Simulation summary

LiNiF4 [P1] by r2SCAN+U => cell volume (Z = 3) 177.1 Å³, volume per atom 9.840 Å³
SrYCo4C4 [F222] by MACE-MPA-0 (machine-learned potential) => cell volume 462.8 Å³, number of formula units Z 4